crystal & symmetry & functional & result \\
\hline
EuAcCl$_{4}$ & C2/c, monoclinic & r²SCAN+rVV10 & cell volume (Z = 4) 680.9 Å³ \\
CsAlTiO4 & C2/m & r²SCAN+rVV10 & unit cell volume (Z = 4) 502.9 Å³ \\
TiMoN$_{2}$ & Pnnm, orthorhombic & PBEsol & conventional cell volume (Z = 2) 76.79 Å³; volume per atom 9.598 Å³ \\
Tl$_{2}$NiTe$_{2}$ & Pbam, orthorhombic & r²SCAN+rVV10 & unit cell volume 277.0 Å³; number of formula units Z 2; volume per atom 27.70 Å³ \\
ZrSn$_{3}$S$_{7}$Se & P3m1, trigonal & LDA & conventional cell volume 261.0 Å³; number of atoms in the cell 12 \\
Cs$_{3}$Cu$_{2}$Br$_{6}$ & I4/mmm, tetragonal & r2SCAN & unit cell volume (22 atoms) 762.1 Å³; volume per atom 34.64 Å³ \\
InGa$_{5}$B$_{2}$N$_{8}$ & R3m, rhombohedral & r²SCAN+SOC & volume of the unit cell (hexagonal axes) 504.5 Å³; number of formula units Z 3 \\
K(NH$_{3}$)$_{2}$NH$_{2}$ & C222$_{1}$, orthorhombic & r²SCAN+rVV10 & cell volume V (48 atoms) 425.8 Å³ \\
SrPbF$_{4}$ & P4/mmm, tetragonal & PET-MAD-S 1.6 (machine-learned potential) & cell volume 100.7 Å³; number of atoms in the cell 6 \\
Zr4Ga3Si5 & Cm & HSE06 & cell volume V (Z = 2) 412.5 Å³ \\
GeTi$_{2}$O$_{6}$ & C222, orthorhombic & MACE-MPA-0 (machine-learned potential) & cell volume 345.2 Å³; number of atoms in the cell 18 \\
ZnGa2O4 & Cmcm & MACE-MPA-0 (machine-learned potential) & unit cell volume (28 atoms) 276.7 Å³ \\
CaLa$_{2}$Hg$_{3}$ & P4/mmm, tetragonal & r2SCAN & cell volume V 172.4 Å³; number of atoms in the cell 6 \\
La$_{10}$Si$_{8}$O$_{3}$ & P6/mmm, hexagonal & r2SCAN & unit cell volume 488.7 Å³; number of formula units Z 1 \\
Cu$_{3}$Ge & Pm-3m, cubic & PBEsol & unit cell volume 49.03 Å³; number of formula units Z 1; volume per atom 12.26 Å³ \\
hcp Tl & - & PBEsol & unit cell volume 57.21 Å³; number of atoms in the cell 2; volume per atom 28.60 Å³ \\
FeCu$_{2}$Co$_{2}$Pt$_{4}$ & Cm, monoclinic & MACE-MPA-0 (machine-learned potential) & unit cell volume (18 atoms) 244.3 Å³; volume per atom 13.57 Å³ \\
K3Sb7O9S3 & P63 & r2SCAN & cell volume V 1020 Å³; number of formula units Z 2 \\
Li2SiO3 & Cmc21 & r2SCAN & volume of the unit cell (Z = 4) 234.0 Å³ \\
FeRh$_{5}$Ga$_{4}$ & R-3m, rhombohedral & r2SCAN & cell volume V (hexagonal axes) 403.8 Å³; number of atoms in the cell 30 \\
ArBiCl$_{3}$ & R3m, rhombohedral & r²SCAN+rVV10 & unit-cell volume (hexagonal axes) 473.9 Å³; number of formula units Z 3 \\
Ta$_{5}$Ge$_{3}$ & I4/mcm, tetragonal & PET-OMATPES (a learned potential that was trained on r²SCAN), at its own relaxed structure and not DFT's & unit cell volume 529.6 Å³; number of formula units Z 4 \\
BC8 Si & - & SG4 & conventional cell volume (16 atoms) 282.0 Å³ \\
Ga$_{4}$N & P-43m, cubic & MACE-MPA-0 (machine-learned potential) & unit-cell volume 81.17 Å³; number of atoms in the cell 5 \\